Computed values

AgSn in I4/m, (100) surface, 15.9 Å film; LDA; electron work function: 4.40 eV
Al17O21N3 in P1; diffusion Monte Carlo on cohesion (with LDA's fixed nodes, against r2SCAN); DMC correction to the cohesive energy: 0.03 eV per atom
Ti₄MgB₄N₃ in P3̄m1, spin-orbit: if heavy; r²SCAN; 300 K resistivity of 8-nm-wide square nanowires from r2SCAN, corrected for spin-orbit interaction where applicable: 70.3 μΩ·cm
ordered Hg₀.₄Cd₀.₆Te in R3m, +1% biaxial strain in the (11-20) plane; HSE; c-axis lattice parameter: 57.36 Å; crystal density: 6.393 g/cm³; mean nearest-neighbour distance: 2.848 Å; shortest Cd–X distance (X in the first shell): 2.847 Å; longest Cd–X distance (X = first-shell neighbor): 2.864 Å; strain perpendicular to the (112̄0) plane: -0.832 %
ThCaBr₆ in Pmma, hole carriers; r2SCAN with spin–orbit coupling; S at carrier concentration 1e+18 cm⁻³ and T = 900 K: 669 μV/K; S at carrier concentration 1e+19 cm⁻³ and T = 900 K: 471 μV/K; S at carrier concentration 1e+20 cm⁻³ and T = 900 K: 275 μV/K; S at carrier concentration 1e+21 cm⁻³ and T = 900 K: 100 μV/K
GaV3O8 in Cm; r2SCAN+U shifted to the HSE06 gap; n_∞: 2.48; optical dielectric constant: 6.17; 589 nm refractive index: 2.99; Δn (long-wavelength limit): 0.315; optical anisotropy Δn (589 nm): 0.423; absorption threshold for vertical transitions at α = 1 μm⁻¹: 1.93 eV
SnCoCeH₂ in P6₃/mmc; r²SCAN; number of electrons in occupied 5d states per Ce atom: 2.2; centroid of the occupied Ce 5d PDOS (E_F = 0): -3.15 eV; number of electrons in occupied 4f states per Ce atom: 1.2; centroid of the occupied Ce 4f PDOS (E_F = 0): -0.46 eV; number of electrons in occupied 3d states per Co atom: 8.0; centroid of the occupied Co 3d PDOS (E_F = 0): -1.62 eV
LaPd2Si2 in I4/mmm, neutral Pd vacancy, Pd-rich; r²SCAN; defect formation enthalpy ΔH_f: 1.99 eV
AlPt₁₂Mn₃ in P4/mmm; r²SCAN; electric field gradient V_zz at Al: -0.20 ×10²¹ V/m²; EFG asymmetry parameter η at the Al site: 0.00; magnitude of the Al quadrupole coupling constant: 0.723 MHz; highest-frequency Al NQR line: 0.217 MHz
Zn₂Pt₂Pd₅ in Cc; r²SCAN; average Bader charge of Pd: -0.10 e; average Bader charge of Pt: -0.39 e; average Bader charge of Zn: 0.64 e
C8H5BrN4 in P21/c; r2SCAN+rVV10; ΔE_hull: 327 meV atom⁻¹; cohesive energy: 5.13 eV per atom; crystal density: 2.01 g/cm³
Bi2Si2O7 in Fd-3m; HSE; E_form: -1.86 eV per atom
PtLaGe₂ in Cmcm; r²SCAN; TCR at 300 K: 0.35 % per K; 77 K resistivity: 5.8 μΩ·cm; 8 nm wire resistivity at 300 K along the best of three axes: 36 μΩ·cm; current-weighted electron mean free path at 300 K: 6.4 nm; Drude relaxation time at 300 K: 8.7 fs; electron thermal conductivity k_e at 300 K (WF law): 25 W/mK
AgCuNi₂N in P4/mmm; r²SCAN; ε″ (interband, 3 eV): 7.9; ε″ (interband, 5 eV): 7.5
Cr₂PdRb₂Se₄ in Fmmm; HSE; calculated min. direct gap: 1.88 eV
Rb2TlBi in P21/m; r2SCAN+rVV10; F_vib(50 K): 7 meV atom⁻¹; F_vib(100 K): -6 meV atom⁻¹; F_vib(200 K): -49 meV atom⁻¹; F_vib(298 K): -104 meV atom⁻¹; F_vib(600 K): -318 meV atom⁻¹; F_vib(1000 K): -661 meV atom⁻¹